HSE06 run on GaAlBaPo4 in I222 finished: cell volume V = 534.6 Å³, number of atoms in the cell = 14
PET-OMAD-S (machine-learned potential) run on AsVO4 in I4_1/amd finished: cell volume V (24 atoms) = 286.0 Å³, volume per atom = 11.92 Å³
PET-MAD-S 1.6 (machine-learned potential) run on VSbO5 in Pm finished: cell volume V (7 atoms) = 88.35 Å³, volume per atom = 12.62 Å³
r²SCAN+D3 run on SrIrN in P4/mmm finished: cell volume V = 55.92 Å³, number of formula units Z = 1, volume per atom = 18.64 Å³
r2SCAN run on RhNiMg2As2 in P-4m2 finished: cell volume V = 99.48 Å³, number of formula units Z = 1, volume per atom = 16.58 Å³
B1WC run on GaAl2InP4 in Pmm2 finished: cell volume V (8 atoms) = 169.8 Å³, volume per atom = 21.22 Å³
r²SCAN+rVV10 run on Sc11Te12Se6 in C2/m finished: cell volume V (58 atoms) = 1632 Å³
AM05 run on L12 AlZr3 finished: cell volume V (Z = 1) = 81.31 Å³
r2SCAN run on Ni5V4 in I4/mmm finished: cell volume V (Z = 2) = 208.8 Å³
r²SCAN+rVV10 run on Zn4HgTeSe4 in Imm2 finished: cell volume V = 492.0 Å³, number of atoms in the cell = 20
r2SCAN run on Al3Ti6CN2 in C2/m finished: cell volume V (24 atoms) = 321.4 Å³, volume per atom = 13.39 Å³
PBEsol run on SnAlAgSe4 in I-4 finished: cell volume V = 366.8 Å³, number of atoms in the cell = 14
MS-PBEl run on Hf3MgC in Pm-3m finished: cell volume V = 92.02 Å³, number of atoms in the cell = 5, volume per atom = 18.40 Å³
vdW-DF3-opt2 run on BiZrSc in P4/nmm finished: cell volume V (6 atoms) = 143.7 Å³
HSE06 run on TiAcLiO4 in I-4 finished: cell volume V (Z = 2) = 198.8 Å³
r2SCAN run on PbTlNi3S2 in R-3m finished: cell volume V (hexagonal axes, 21 atoms) = 366.7 Å³